Q: What does the study of a defect in HSE06 (with r²SCAN's lattice and size correction) give for a Cu interstitial (Cu_i) in cubic Zn2Ti3O8?
A: The donor ionisation energy E_C − E_D calculated with HSE06 is 0.35 eV and the ionisation energy of the defect's deepest level with respect to the nearer band edge (HSE06) is 1.48 eV.